LuOCl (lutetium oxide chloride) in P4/nmm by hybrid DFT (HSE06) -> computed least direct gap 6.48 eV
Li₅TaO₅ in C2/m by hybrid DFT (HSE06) -> computed least direct gap 5.52 eV
Cu2HgSnTe4 in I-42m by hybrid DFT (HSE06) -> computed least direct gap 0.40 eV
KTlSe2 in I4/mcm by hybrid DFT (HSE06) -> computed least direct gap 1.98 eV